Calculated properties

crystal	symmetry	method	result
Fe2LaGeSi	I4mm	r²SCAN	magnetisation 0.69 T; spin polarisation at Fermi level -22 %
RhNiCuF6	P42nm	r2SCAN+U	magnetisation 0.22 T
NbCs2Te3	Cmcm	r2SCAN+rVV10	magnetisation 0.045 T
Co17Sc2C2	C2/m	r²SCAN	magnetisation 1.38 T; spin polarisation at Fermi level -53 %
VAc2N3	C2/c	r²SCAN	magnetisation 0.084 T; spin polarisation at Fermi level 10 %
Pt6Rh5Co	Immm	r²SCAN	magnetisation 0.49 T; spin polarisation at Fermi level 4 %
KPuVO5	C2/c	r2SCAN+U	magnetisation 0.35 T
Pd3YBa4O12	R-3m	r²SCAN	magnetisation 0.039 T; spin polarisation at Fermi level -77 %
Ti2CuBa3O8	C2/m	r2SCAN+U	magnetisation 0.053 T
AgPuF6	R-3	r2SCAN+U	magnetisation 0.24 T
GaZnSrBa	R3m	r2SCAN+rVV10	magnetisation 0.067 T; spin polarisation at Fermi level -31 %
ludwigite-type Ni2CoO5B	-	r2SCAN+U	magnetisation 0.29 T
MoNpO4	Cmmm	r2SCAN+U	magnetisation 0.73 T
K2TaF8	P-1	r²SCAN	magnetisation 0.055 T
AuRhSr6Ba2	Fm-3m	r²SCAN	magnetisation 0.018 T; spin polarisation at Fermi level -30 %
UNSe	P4/nmm	r²SCAN	magnetisation 0.22 T; spin polarisation at Fermi level 100 %
AlFeV6	Amm2	r²SCAN	magnetisation 0.026 T; spin polarisation at Fermi level 7 %
Hf2CoN2	I4/mmm	r²SCAN	magnetisation 0.16 T; spin polarisation at Fermi level 80 %
RhNi9Fe2	P4/mmm	r²SCAN	magnetisation 1.24 T; spin polarisation at Fermi level -67 %
NpLiRbBr6	P-31c	r2SCAN+U	magnetisation 0.10 T
Pt6CoFe3	P21/m	r²SCAN	magnetisation 1.18 T; spin polarisation at Fermi level -45 %
HfCe2Rb2S6	C2/m	r2SCAN+rVV10	magnetisation 0.071 T
PuThNa2Te4	P2/m	r2SCAN+rVV10	magnetisation 0.26 T; spin polarisation at Fermi level 70 %
MnBiCl6	C2	r2SCAN+U+rVV10	magnetisation 0.22 T